## B2SeS in Pmn21
r²SCAN+rVV10 results
conventional cell volume (8 atoms): 112.7 Å³